Computed values

compound  system  functional  net μ_spin per cell [Bohr magnetons]  highest spin moment of any atom [Bohr magnetons]
ilmenite CoMnO₃  neutral lithium at an interstitial site (Liᵢ), 40-atom host supercell  r2SCAN  1  2.707